Computed values

Task: estimate the DFT-r2SCAN result for La3Rh2Pt7 (R-3m) (remark: metallic, and in good metals electrons carry most of the heat).
Answer: bulk modulus divided by modulus of rigidity 3.06, longitudinal wave velocity 4.10 km s⁻¹, shear wave velocity 1.96 km s⁻¹, Debye velocity 2.20 km s⁻¹, Debye temperature T_D 245 K and κ_min 0.63 W m⁻¹ K⁻¹

Q: What does DFT-r2SCAN give for Ba2ZnO3 (#15)?
A: The F_vib(50 K) is 41 meV per atom, the F_vib(100 K) is 38 meV per atom, the F_vib(200 K) is 21 meV per atom, the F_vib(298 K) is -5 meV per atom, the F_vib(600 K) is -127 meV per atom and the F_vib(1000 K) is -346 meV per atom.